Computed values

Calculations on PdCaBa2O6 (Fm-3m) with DFT-r2SCAN yield a volume of the unit cell of 584.8 Å³ and a number of atoms in the cell of 40.
With DFT-r2SCAN, we obtain for Ti10GeSb6 (P-31m) a unit cell volume of 311.8 Å³ and a number of formula units Z of 1.
With r²SCAN+U, we obtain for MnBa2O3 (C2/c) a cell volume of 855.8 Å³ and a number of formula units Z of 8.
With MS-B86bl, we obtain for Sn2BaTe3 (P-3m1) a cell volume (6 atoms) of 217.6 Å³.
Calculations on zinc-blende mercury(II) selenide with CHGNet 0.3.0 (machine-learned potential) yield a unit cell volume (Z = 4) of 247.2 Å³ and a volume per atom of 30.90 Å³.
Calculations on Mo3NbC2N2 (Pmm2) with PET-MAD-S 1.6 (machine-learned potential) yield a cell volume V (8 atoms) of 84.08 Å³.
Calculations on MoNi2Se5 (P-3) with r²SCAN+rVV10 yield a volume of the conventional unit cell (Z = 8) of 1204 Å³ and a volume per atom of 18.82 Å³.
With r²SCAN+SOC, we obtain for GaAu2BaGe (I-4m2) a unit cell volume of 229.7 Å³, a number of atoms in the cell of 10 and a volume per atom of 22.97 Å³.
Calculations on Pb3Zn2S3Se2 (R3m) with PET-OMat-S (machine-learned potential) yield a cell volume V (hexagonal axes) of 799.9 Å³, a number of atoms in the cell of 30 and a volume per atom of 26.66 Å³.
Calculations on NbTi3KO9 (Pmn21) with DFT-r2SCAN yield a volume of the unit cell of 360.9 Å³ and a number of atoms in the cell of 28.
With PET-OMAD-S (machine-learned potential), we obtain for Mn4WHf (F-43m) a unit cell volume (24 atoms) of 304.9 Å³.
With DFT-r2SCAN, we obtain for SrPtGa (P-6m2) a volume of the conventional unit cell (3 atoms) of 72.94 Å³.
With r²SCAN+SOC, we obtain for A15 SnV3 (Pm-3n) a unit cell volume (8 atoms) of 120.2 Å³.
Calculations on ZrMgN2 (Fd-3m) with DFT-PBE yield a unit cell volume (64 atoms) of 745.6 Å³.
With PW91, we obtain for Ir5La (P6/mmm) a unit cell volume (Z = 1) of 108.4 Å³.
With DFT-PBEsol, we obtain for AlZn2Cu (Pmm2) a unit-cell volume (4 atoms) of 53.93 Å³.